Calculated properties

At the GGA-PBEsol level, Sr$_2$YAgSe$_4$ [P2/m] shows a cell volume of 209.7 Å³ and a number of formula units Z of 1.

At the HISS level, GaBiTeSe [Cm] shows a volume of the conventional unit cell of 699.1 Å³, a number of formula units Z of 6 and a volume per atom of 29.13 Å³.

At the SevenNet-0 (machine-learned potential) level, Ca$_2$Zr$_3$O$_8$ [C2/m] shows a volume of the unit cell of 383.4 Å³ and a number of atoms in the cell of 26.

According to r²SCAN, Si$_3$Ge [P$\bar{4}$m2] has a unit cell volume of 82.75 Å³ and a number of formula units Z of 1.